Computed values

Li$_{2}$Si$_{2}$O$_{5}$·10H$_{2}$O (space group Aea2)
functional: r2SCAN+rVV10
ρ$_{calc}$: 1.95 g/cm³
E$_{compound}$ − E$_{competing}$ phases: 11 meV/atom
cohesive energy: 4.09 eV/atom

AuInO$_{5}$Pb (space group P42$_{1}$2)
functional: r2SCAN+rVV10
ρ$_{calc}$: 10.31 g/cm³
E$_{compound}$ − E$_{competing}$ phases: 54 meV/atom
cohesive energy: 3.99 eV/atom
total DOS at the Fermi energy: 0.08 per eV per atom

AlNZr$_{2}$ MAX phase
functional: DFT (PBEsol)
ρ$_{calc}$: 5.77 g/cm³
E$_{compound}$ − E$_{competing}$ phases: 26 meV/atom
total DOS at the Fermi energy: 0.39 per eV per atom

Cu$_{6}$PtTl (space group P$\bar{6}$m2)
functional: r2SCAN meta-GGA
ρ$_{calc}$: 12.11 g/cm³
mean nearest-neighbor separation: 2.585 angstrom
unit-cell parameter a: 5.348 angstrom
c-axis length: 4.324 angstrom
average distance from the Tl site to its 12 nearest neighbors: 2.696 angstrom

Cr$_{2}$Se$_{5}$W (space group P$\bar{3}$)
functional: r2SCAN+rVV10
ρ$_{calc}$: 6.88 g/cm³
E$_{compound}$ − E$_{competing}$ phases: 75 meV/atom
cohesive energy: 4.35 eV/atom
total DOS at the Fermi energy: 0.03 per eV per atom

Sc2Co3Ga (space group P63/mmc)
functional: r2SCAN meta-GGA
ρ$_{calc}$: 6.41 g/cm³

Mo$_{2}$O$_{12}$Y$_{5}$ (space group C2/m)
functional: r2SCAN meta-GGA
ρ$_{calc}$: 5.50 g/cm³
E$_{compound}$ − E$_{competing}$ phases: -34 meV/atom
cohesive energy: 6.82 eV/atom

BaLi$_{2}$Te$_{2}$ (space group P$\bar{3}$m1)
functional: r2SCAN meta-GGA
ρ$_{calc}$: 4.27 g/cm³
E$_{compound}$ − E$_{competing}$ phases: 18 meV/atom
cohesive energy: 3.49 eV/atom

Ge–As–Te glass (27 at.% Ge, 18 at.% As and 55 at.% Te)
functional: r2SCAN+rVV10
remark: a learned potential made the glass
volumetric mass density: 5.289 g/cm³
E-modulus: 21.527 GPa
mean coordination number ⟨r⟩: 2.753
average bond length: 2.633 angstrom
formation energy per atom: 0.072 eV/atom

Fe–Ti–B glass (72 at.% Fe, 9 at.% Ti and 19 at.% B)
functional: r2SCAN meta-GGA
remark: a learned potential made the glass
volumetric mass density: 7.020 g/cm³
mean coordination number ⟨r⟩: 12.215
average bond length: 2.505 angstrom
formation energy per atom: -0.022 eV/atom

AsInSTe$_{2}$ (space group Imm2)
functional: DFT (PBEsol)
ρ$_{calc}$: 6.081 g/cm³
mean nearest-neighbor separation: 2.777 angstrom
unit-cell parameter a: 3.996 angstrom
lattice parameter b: 5.816 angstrom
c-axis length: 22.42 angstrom
average distance from the As site to its 6 nearest neighbors: 2.839 angstrom

AsBi$_{26}$MnS$_{2}$Se$_{18}$Th (space group P1)
functional: r2SCAN+rVV10
ρ$_{calc}$: 8.10 g/cm³
E$_{compound}$ − E$_{competing}$ phases: 54 meV/atom
cohesive energy: 3.12 eV/atom
total DOS at the Fermi energy: 0.16 per eV per atom

Al$_{2}$CoIr$_{4}$Mn (space group P4/mmm)
functional: r2SCAN meta-GGA
ρ$_{calc}$: 14.47 g/cm³
E$_{compound}$ − E$_{competing}$ phases: 57 meV/atom
cohesive energy: 6.05 eV/atom
total DOS at the Fermi energy: 0.34 per eV per atom

uranium sesquioxide (space group P$\bar{3}$m1)
functional: r2SCAN+U
ρ$_{calc}$: 11.16 g/cm³

tin (space group P6$_{3}$/mmc)
functional: r2SCAN meta-GGA
remark: doubtful: two programs disagree under PBEsol
ρ$_{calc}$: 5.577 g/cm³
experiment: Sn (β (white, body-centred tetragonal), I41/amd): density 7.29 g/cm³

Sb$_{4}$W$_{5}$ (space group I4/m)
functional: r2SCAN meta-GGA
ρ$_{calc}$: 13 g/cm³

Cu5Cr2O10 (space group P-1)
functional: r2SCAN meta-GGA
ρ$_{calc}$: 4.73 g/cm³
E$_{compound}$ − E$_{competing}$ phases: 45 meV/atom
cohesive energy: 4.44 eV/atom

lithium thioindate (space group Pna2$_{1}$)
functional: r2SCAN meta-GGA
ρ$_{calc}$: 3.37 g/cm³
cohesive energy: 3.61 eV/atom
experiment: density 3.44 g/cm³ (single crystal, annealed, rose-coloured)

ordered W$_{0.5}$Mo$_{0.5}$S$_{2}$ (space group Pmma)
functional: r2SCAN+rVV10
ρ$_{calc}$: 6.24 g/cm³
E$_{compound}$ − E$_{competing}$ phases: -2 meV/atom
cohesive energy: 5.41 eV/atom

spinel magnesium ferrite
functional: r2SCAN meta-GGA
ρ$_{calc}$: 4.41 g/cm³
E$_{compound}$ − E$_{competing}$ phases: 77 meV/atom
cohesive energy: 5.20 eV/atom
experiment: density 4.52 g/cm³ (spinel, X-ray density)

Y3HfPt4PbBi3 (space group P-42m)
functional: r2SCAN meta-GGA
ρ$_{calc}$: 11.66 g/cm³
E$_{compound}$ − E$_{competing}$ phases: 17 meV/atom
cohesive energy: 5.32 eV/atom
total DOS at the Fermi energy: 0.01 per eV per atom

Mn5PdS8 (space group F-43m)
functional: r2SCANh
ρ$_{calc}$: 4.06 g/cm³
E$_{compound}$ − E$_{competing}$ phases: 133 meV/atom

InSnGaZnO$_{x}$ glass (In:Sn:Ga:Zn = 31:27:23:19)
functional: r2SCAN+rVV10
remark: a learned potential made the glass
density d: 6.32 g/cm³

Pt$_{8}$W (space group I4/mmm)
functional: r2SCAN meta-GGA
ρ$_{calc}$: 21.08 g/cm³
E$_{compound}$ − E$_{competing}$ phases: -55 meV/atom
cohesive energy: 6.12 eV/atom
total DOS at the Fermi energy: 0.85 per eV per atom